DFT results

| Formula | Space group | Functional | States at the Fermi level [per eV per atom] |
|---|---|---|---|
| hexagonal Mg2La | P63/mmc | r²SCAN | 0.96 |
| hexagonal AuCoSe2 | P63/mmc | r²SCAN | 0.060 |